Q: What does effective-mass theory with HSE06 parameters and dopant level give for +0.6%-strained Si with Ga concentration 1×10¹³ cm⁻³ (remark: the next with an even envelope)?
A: The splitting to the next level is 32.6 meV.